DFT results

melt-quenched amorphous Si$_{0.57}$Sr$_{0.35}$Al$_{0.08}$O$_{0.87}$N$_{0.49}$ | r2SCAN+rVV10 (remark: a learned potential made the glass) | vibrational contribution to the entropy at 300 K: 2.04 k_B per atom | phonon zero-point energy: 88.6 meV/atom
amorphous Sn15Ge14Te71 | r2SCAN+rVV10 (remark: a learned potential made the glass) | vibrational contribution to the entropy at 300 K: 5.99 k_B per atom | phonon zero-point energy: 17.7 meV/atom
melt-quenched amorphous B$_2$O$_3$–SiO$_2$–Al$_2$O$_3$ (27 mol% B$_2$O$_3$, 54 mol% SiO$_2$, 19 mol% Al$_2$O$_3$) | r2SCAN+rVV10 (remark: a learned potential made the glass) | vibrational contribution to the entropy at 300 K: 1.68 k_B per atom | phonon zero-point energy: 110 meV/atom
melt-quenched amorphous Si$_{18}$Te$_{15}$Se$_{39}$S$_{28}$ (at.%) | r2SCAN+rVV10 (remark: a learned potential made the glass) | vibrational contribution to the entropy at 300 K: 4.43 k_B per atom | phonon zero-point energy: 37.5 meV/atom
melt-quenched amorphous Ge$_6$As$_{19}$Se$_{75}$ (at.%) | r2SCAN+rVV10 (remark: a learned potential made the glass) | vibrational contribution to the entropy at 300 K: 5.12 k_B per atom | phonon zero-point energy: 26.0 meV/atom
melt-quenched amorphous Ta$_2$O$_5$–BaO–TiO$_2$–GeO$_2$ (25 mol% Ta$_2$O$_5$, 38.7 mol% BaO, 21.2 mol% TiO$_2$, 15 mol% GeO$_2$) | r2SCAN+rVV10 (remark: a learned potential made the glass) | vibrational contribution to the entropy at 300 K: 2.72 k_B per atom | phonon zero-point energy: 66.7 meV/atom
melt-quenched amorphous La$_{0.92}$Hf$_{0.08}$O$_{1.36}$N$_{0.12}$ | r2SCAN+rVV10 (remark: a learned potential made the glass) | vibrational contribution to the entropy at 300 K: 3.26 k_B per atom | phonon zero-point energy: 47.8 meV/atom
melt-quenched amorphous Ta$_2$O$_5$–TiO$_2$–HfO$_2$ (60 mol% Ta$_2$O$_5$, 22.4 mol% TiO$_2$, 17.6 mol% HfO$_2$) | r2SCAN+rVV10 (remark: a learned potential made the glass) | vibrational contribution to the entropy at 300 K: 2.39 k_B per atom | phonon zero-point energy: 71.9 meV/atom
melt-quenched amorphous Al$_{0.5}$Ba$_{0.24}$Si$_{0.18}$La$_{0.08}$O$_{1.03}$N$_{0.29}$ | r2SCAN+rVV10 (remark: a learned potential made the glass) | vibrational contribution to the entropy at 300 K: 2.21 k_B per atom | phonon zero-point energy: 81.1 meV/atom
melt-quenched amorphous HfO$_2$–TiO$_2$–SiO$_2$–Al$_2$O$_3$ (45.4 mol% HfO$_2$, 25.9 mol% TiO$_2$, 20.5 mol% SiO$_2$, 8.1 mol% Al$_2$O$_3$) | r2SCAN+rVV10 (remark: a learned potential made the glass) | vibrational contribution to the entropy at 300 K: 2.09 k_B per atom | phonon zero-point energy: 79.9 meV/atom
melt-quenched amorphous SiO$_2$–La$_2$O$_3$–Nb$_2$O$_5$–Al$_2$O$_3$ (60.1 mol% SiO$_2$, 16.8 mol% La$_2$O$_3$, 13.3 mol% Nb$_2$O$_5$, 9.8 mol% Al$_2$O$_3$) | r2SCAN+rVV10 (remark: a learned potential made the glass) | vibrational contribution to the entropy at 300 K: 2.14 k_B per atom | phonon zero-point energy: 84.5 meV/atom
melt-quenched amorphous La$_2$O$_3$–BaO (40.8 mol% La$_2$O$_3$, 59.2 mol% BaO) | r2SCAN+rVV10 (remark: a learned potential made the glass) | vibrational contribution to the entropy at 300 K: 3.67 k_B per atom | phonon zero-point energy: 41.6 meV/atom